{"compound": "K2Li6Pd", "space_group": "R-3m", "method": "r²SCAN+rVV10", "cell volume (hexagonal axes, Z = 3) [Å³]": 784.4}
{"compound": "Pb2Hg3Se5", "space_group": "R3m, rhombohedral", "method": "DFT-PBEsol", "volume of the conventional unit cell (hexagonal axes, 30 atoms) [Å³]": 966.8}
{"compound": "Hf3ZrO8", "space_group": "P1", "method": "SevenNet-0 (machine-learned potential)", "unit cell volume [Å³]": 141.3, "number of formula units Z": 1}
{"compound": "HfAuIn", "space_group": "F-43m", "method": "DFT-r2SCAN", "volume of the unit cell (Z = 4) [Å³]": 265.8}
{"compound": "Ag3CuSi2Se6", "space_group": "P1, triclinic", "method": "PET-MAD-S 1.6 (machine-learned potential)", "cell volume V [Å³]": 282.2, "number of formula units Z": 1}
{"compound": "Nd2Ca3Ge4", "space_group": "P21/c, monoclinic", "method": "DFT-r2SCAN", "unit cell volume (Z = 2) [Å³]": 464.6, "volume per atom [Å³]": 25.81}
{"compound": "Y2CaTe3", "space_group": "Immm, orthorhombic", "method": "DFT-r2SCAN", "volume of the unit cell [Å³]": 360.7, "number of formula units Z": 2}
{"compound": "C4H10N4Si", "space_group": "P21, monoclinic", "method": "r²SCAN+rVV10", "unit-cell volume [Å³]": 375.1, "number of formula units Z": 2}
{"compound": "Nb5ZrC6", "space_group": "C2/m, monoclinic", "method": "DFT-r2SCAN", "cell volume V [Å³]": 276.2, "number of formula units Z": 2}
{"compound": "Y7Al24TiO48", "space_group": "C2", "method": "DFT-r2SCAN", "unit-cell volume [Å³]": 1696, "number of atoms in the cell": 160}
{"compound": "CsMgPt5Bi2", "space_group": "Amm2", "method": "r²SCAN+rVV10", "cell volume V [Å³]": 426.6, "number of atoms in the cell": 18, "volume per atom [Å³]": 23.70}
{"compound": "Al2BaO4", "space_group": "I41/a, tetragonal", "method": "DFT-PBEsol", "unit cell volume (28 atoms) [Å³]": 364.4}